Simulation summary

Formula & Space group & Functional & Result \\
\hline
C$_{6}$H$_{12}$CuN$_{6}$O$_{10}$ & P-1, No. 2 & r2SCAN+rVV10 & electron density of states mass 14 m_e; effective density of conduction states at 300 K 1.3e+21 per cm³; distance to the next conduction band of its spin 2.05 eV; distance to the conduction bottom of the other spin 2.08 eV; hole mass 30 m_e; hole density of states mass 12 m_e \\
Li$_{2}$MgGeS$_{4}$ & Pmn2$_{1}$, No. 31 & DFT-r2SCAN & electron density of states mass 2.4 m_e; effective density of conduction states at 300 K 9.2e+19 per cm³; distance to the next conduction band 0.00 eV; hole mass 1.7 m_e; hole density of states mass 3.8 m_e; effective density of valence states at 300 K 1.9e+20 per cm³ \\
Cs3Pb2PaTe6 & C2/m & r2SCAN+rVV10 & electron density of states mass 22 m_e; effective density of conduction states at 300 K 2.6e+21 per cm³; distance to the next conduction band 0.09 eV; hole mass 1.0 m_e; hole density of states mass 2.2 m_e; effective density of valence states at 300 K 8.4e+19 per cm³ \\
Ca4ZnCoSi4O14 & P-4 & r2SCAN+U & electron density of states mass 0.34 m_e; effective density of conduction states at 300 K 4.9e+18 per cm³; distance to the next conduction band of its spin 0.63 eV; distance to the conduction bottom of the other spin 0.05 eV; hole mass 19 m_e; hole density of states mass 8.5 m_e \\
Cs$_{4}$Pu$_{3}$Si$_{4}$O$_{17}$ & C2/m, No. 12 & DFT-r2SCAN & electron density of states mass 4.5 m_e; effective density of conduction states at 300 K 2.4e+20 per cm³; distance to the next conduction band of its spin 0.31 eV; distance to the conduction bottom of the other spin 0.99 eV; hole mass 4.2 m_e; hole density of states mass 6.8 m_e \\
Li$_{4}$HgAs$_{2}$ & R-3m, No. 166 & DFT-r2SCAN & electron density of states mass 1.6 m_e; effective density of conduction states at 300 K 5e+19 per cm³; distance to the next conduction band 1.39 eV; hole mass 0.67 m_e; hole density of states mass 1.4 m_e; effective density of valence states at 300 K 4e+19 per cm³ \\
BSeCl & C2/m, No. 12 & r2SCAN+rVV10 & electron density of states mass 2.4 m_e; effective density of conduction states at 300 K 9.5e+19 per cm³; distance to the next conduction band 0.66 eV; hole mass 1.1 m_e; hole density of states mass 3.2 m_e; effective density of valence states at 300 K 1.4e+20 per cm³ \\
LiTl$_{2}$Pu$_{3}$O$_{12}$ & R-3m, No. 166 & DFT-r2SCAN & electron density of states mass 3.6 m_e; effective density of conduction states at 300 K 1.7e+20 per cm³; distance to the next conduction band of its spin 0.24 eV; distance to the conduction bottom of the other spin 0.08 eV; hole mass 2.8 m_e; hole density of states mass 1.8 m_e \\
C$_{14}$H$_{14}$N$_{2}$O$_{3}$ & P-1, No. 2 & r2SCAN+rVV10 & electron density of states mass 6.6 m_e; effective density of conduction states at 300 K 4.3e+20 per cm³; distance to the next conduction band 0.14 eV; hole mass 3.1 m_e; hole density of states mass 5.7 m_e; effective density of valence states at 300 K 3.4e+20 per cm³ \\
Ba$_{4}$CaCu$_{2}$O$_{6}$(CO$_{3}$) & Amm2, No. 38 & DFT-r2SCAN & electron density of states mass 2.1 m_e; effective density of conduction states at 300 K 7.5e+19 per cm³; distance to the next conduction band 2.50 eV; hole mass 5.1 m_e; hole density of states mass 6.1 m_e; effective density of valence states at 300 K 3.8e+20 per cm³ \\
Na$_{8}$P$_{8}$O$_{24}$·6H$_{2}$O & P-1, No. 2 & DFT-r2SCAN & electron density of states mass 0.60 m_e; effective density of conduction states at 300 K 1.2e+19 per cm³; distance to the next conduction band 1.20 eV; hole mass 16 m_e; hole density of states mass 9.3 m_e; effective density of valence states at 300 K 7.1e+20 per cm³ \\
GaSiS$_{3}$ & P-31m, No. 162 & r2SCAN+rVV10 & electron density of states mass 1.8 m_e; effective density of conduction states at 300 K 5.9e+19 per cm³; distance to the next conduction band 0.04 eV; hole mass 1.4 m_e; hole density of states mass 5.9 m_e; effective density of valence states at 300 K 3.6e+20 per cm³ \\
Rb$_{3}$CdPu$_{2}$O$_{9}$ & Cm, No. 8 & DFT-r2SCAN & electron density of states mass 8.2 m_e; effective density of conduction states at 300 K 5.9e+20 per cm³; distance to the next conduction band of its spin 0.06 eV; hole mass 19 m_e; hole density of states mass 14 m_e; effective density of valence states at 300 K 1.3e+21 per cm³ \\
CuSi$_{2}$P$_{3}$ & Cc, No. 9 & DFT-r2SCAN & electron density of states mass 0.82 m_e; effective density of conduction states at 300 K 1.9e+19 per cm³; distance to the next conduction band 0.66 eV; hole mass 0.55 m_e; hole density of states mass 1.4 m_e; effective density of valence states at 300 K 4e+19 per cm³ \\
NaLiGa$_{2}$Se$_{4}$ & I-4, No. 82 & r2SCAN+rVV10 & electron density of states mass 0.27 m_e; effective density of conduction states at 300 K 3.4e+18 per cm³; distance to the next conduction band 0.88 eV; hole mass 0.80 m_e; hole density of states mass 0.80 m_e; effective density of valence states at 300 K 1.8e+19 per cm³ \\
Ba$_{2}$GeO$_{4}$ & P2$_{1}$/m, No. 11 & DFT-r2SCAN & electron density of states mass 0.45 m_e; effective density of conduction states at 300 K 7.5e+18 per cm³; distance to the next conduction band 1.05 eV; hole mass 5.8 m_e; hole density of states mass 8.8 m_e; effective density of valence states at 300 K 6.6e+20 per cm³ \\
C$_{16}$H$_{16}$CuN$_{2}$O$_{5}$ & P-1, No. 2 & r2SCAN+rVV10 & electron density of states mass 18 m_e; effective density of conduction states at 300 K 2e+21 per cm³; distance to the next conduction band of its spin 0.41 eV; hole density of states mass 15 m_e; effective density of valence states at 300 K 1.4e+21 per cm³; distance to the next valence band of its spin 0.13 eV \\
C$_{4}$H$_{4}$ClCuN$_{2}$S & P-1, No. 2 & r2SCAN+rVV10 & electron density of states mass 7.8 m_e; effective density of conduction states at 300 K 5.5e+20 per cm³; distance to the next conduction band 0.21 eV; hole mass 26 m_e; hole density of states mass 12 m_e; effective density of valence states at 300 K 1e+21 per cm³ \\
CoInTeO6 & P312 & r2SCAN+U & electron density of states mass 0.33 m_e; effective density of conduction states at 300 K 4.9e+18 per cm³; distance to the next conduction band 0.93 eV; hole mass 3.2 m_e; hole density of states mass 5.3 m_e; effective density of valence states at 300 K 3.1e+20 per cm³ \\
C$_{11}$H$_{8}$Br$_{2}$ & P-1, No. 2 & r2SCAN+rVV10 & electron density of states mass 2.9 m_e; effective density of conduction states at 300 K 1.2e+20 per cm³; distance to the next conduction band 0.17 eV; hole mass 2.2 m_e; hole density of states mass 2.1 m_e; effective density of valence states at 300 K 7.7e+19 per cm³ \\
Li$_{8}$Sb$_{2}$S & Immm, No. 71 & DFT-r2SCAN & electron density of states mass 0.47 m_e; effective density of conduction states at 300 K 8.1e+18 per cm³; distance to the next conduction band 1.80 eV; hole mass 0.51 m_e; hole density of states mass 1.5 m_e; effective density of valence states at 300 K 4.7e+19 per cm³ \\
KMn$_{2}$O$_{4}$ & P-1, No. 2 & r2SCAN+U & electron density of states mass 3.7 m_e; effective density of conduction states at 300 K 1.8e+20 per cm³; distance to the next conduction band of its spin 0.80 eV; hole mass 2.5 m_e; hole density of states mass 3.9 m_e; effective density of valence states at 300 K 2e+20 per cm³ \\
Mg$_{3}$HgO$_{4}$ & Cmmm, No. 65 & DFT-r2SCAN & electron density of states mass 0.27 m_e; effective density of conduction states at 300 K 3.5e+18 per cm³; distance to the next conduction band 4.51 eV; hole mass 1.1 m_e; hole density of states mass 4.0 m_e; effective density of valence states at 300 K 2e+20 per cm³ \\
BaNbAsO$_{6}$ & P312, No. 149 & DFT-r2SCAN & electron density of states mass 0.95 m_e; effective density of conduction states at 300 K 2.3e+19 per cm³; distance to the next conduction band 1.79 eV; hole mass 2.0 m_e; hole density of states mass 1.8 m_e; effective density of valence states at 300 K 6.3e+19 per cm³ \\